DFT results

cubic V3Cr3C (Fd-3m) | r2SCAN | E above hull 154 meV/atom | cohesive energy E_c 4.68 eV/atom | total density of states (TDOS) at E_F 0.24 per eV per atom | unrenormalised electronic heat capacity coefficient 3.99 mJ/(mol K²) | volumetric mass density 6.65 g/cm³
orthorhombic In3GaAl2As6 (Pmm2) | r2SCAN | minimum optical phonon frequency ω_min at the Γ point (imaginary modes negative) 49.53 cm-1 | average linear thermal expansion coefficient at 300 K 5.031 ppm/°C | Gruneisen gamma at 300 K 0.661 | heat capacity at 300 K under constant pressure 278.2 J/(mol K) | entropy at 298.15 K 404.0 J/(mol K)
zincblende MgS | PET-OMAD-S (machine-learned potential) | average linear thermal expansion coefficient at 300 K 5.054 ppm/°C | Gruneisen gamma at 300 K 0.523 | heat capacity at 300 K under constant pressure 44.10 J/(mol K) | entropy at 298.15 K 52.64 J/(mol K); vs measured: MgS (Fm-3m): heat capacity 45.6 J/(mol K) (298 K), standard entropy 50.33 J/(mol K) (298.15 K); MgS (cubic, Fm-3m): linear thermal expansion coefficient 14.6 10⁻⁶/K
monoclinic Ce5PrN6 (C2/m) | r2SCAN | E above hull 2 meV/atom | total density of states (TDOS) at E_F 0.88 per eV per atom | unrenormalised electronic heat capacity coefficient 24.8 mJ/(mol K²) | volumetric mass density 7.74 g/cm³ | total magnetic moment without the Pr 4f contribution 3.24 μB per formula unit